Simulation summary

FeScC2 in #38
functional: PBEsol+DMFT
highest long-lived on-site d-electron moment in the paramagnetic (PM) phase: 0.498 Bohr magnetons
largest instantaneous d-shell magnetic moment: 1.784 Bohr magnetons
effective mass enhancement: 1.509

DyRbS2 in #166, Vac_Dy, optimal growth conditions for forming the defect
functional: r2SCAN+rVV10 with HSE06 band edges
remark: further charges may be stable
formation energy in the +3 charge state with the Fermi level at the valence band maximum: 1.79 eV
formation energy in the +2 charge state with the Fermi level at the valence band maximum: 2.22 eV
formation energy in the +1 charge state with the Fermi level at the valence band maximum: 2.58 eV
formation energy in the 0 charge state with the Fermi level at the valence band maximum: 4.02 eV
formation energy in the -1 charge state with the Fermi level at the valence band maximum: 4.94 eV
formation energy in the -2 charge state with the Fermi level at the valence band maximum: 6.00 eV

cubic Cu3N, Vac_Cu, in equilibrium with the competing phases the host would decompose into
functional: r2SCAN with HSE06 band edges
formation energy in the 0 charge state with the Fermi level at the valence band maximum: 1.24 eV
formation energy in the -1 charge state with the Fermi level at the valence band maximum: 1.31 eV

NaSr2LaTe4 in P2/m
functional: hybrid DFT (HSE06)
calculated minimum direct energy gap: 1.681 eV